With PBEsol on HSE06 bands with spin–orbit coupling, we obtain for valence-band holes in hexagonal diamond Si (P6₃/mmc) a DOS effective mass including valley degeneracy at 300 K of 0.45 m_e, a 300 K effective density of states of the band of 0.75 ×10¹⁹ per cm³, a model-predicted Seebeck coefficient α at a doping level of 1e18 cm⁻³ and T = 300 K of 330 uV/K, a PF_max (model, 300 K) of 35 μW/(cm K²), a high-frequency dielectric constant of 11.9 and a static dielectric constant of 11.9.